First-principles data

SrAuZn2Sn (I4mm) | HISS | unit cell volume 229.2 Å³ | number of formula units Z 2
tetragonal Co₂FeSn₄ (I4/mmm, tetragonal) | MACE-MPA-0 (machine-learned potential) | unit cell volume (14 atoms) 247.5 Å³
monoclinic HfSSe₇Sn₃ (Cm, monoclinic) | r2SCAN+rVV10 | unit cell volume (Z = 2) 620.8 Å³
tetragonal AsPt₂Sr (I4̄2d, tetragonal) | PET-MAD-S 1.6 (machine-learned potential) | unit cell volume 433.0 Å³ | number of formula units Z 4 | volume per atom 27.06 Å³